First-principles data

Calculations on Rb2CaFeF6 in I4/mmm with DFT-HSE06 yield a calculated direct gap E_g^dir of 4.17 eV.

Calculations on Ru2Sb2O7 in Fd-3m with DFT-r2SCAN yield a K_0 of 181 GPa.

Calculations on VMg2SbO6 in R3, #146 with DFT-r2SCAN yield a 15 component of the elastic stiffness tensor in Voigt notation of 13.5 GPa.

Calculations on an Al-on-Ga substitution paired with a Si-on-Ga substitution in ZnGaInO4 in P2/m, #10 (ordered alloy) with DFT-HSE06 yield an E_bind (> 0 is attractive) for Al_Ga^{0} + Si_Ga^{+} ⇌ (Al_Ga–Si_Ga)^{+} of 0.04 eV.

With DFT-r2SCAN, we obtain for Mn6VGe in P4/mmm, #123 a (ρλ)_max (worst transport axis) of 13.7 ×10⁻¹⁶ Ω m² and a spin polarisation of the current of 45 %.

With r2SCAN+rVV10, we obtain for Pt(100) [Fm-3m] deposited on Cu3NbSe4(110) [P-43m], fit 4 (remark: this method failed a lab check: work of separation) a separation work of 2.13 J/m2.

With DFT-PBEsol, we obtain for CsNaSeF6 in P312 a lowest zone-centre optic mode frequency (negative when imaginary) of 48.44 cm-1, a mean clamped-ion dielectric constant of 2.145, a directionally averaged long-wavelength refractive index of 1.464 and a linear birefringence (e-ray index minus o-ray index) of -0.003.

With r2SCAN+rVV10 with HSE06 band edges, we obtain for a Nb-on-Mo substitution in 3R-MoSeS (under the most favorable growth conditions for the defect) a formation energy with the Fermi level at midgap of -0.40 eV.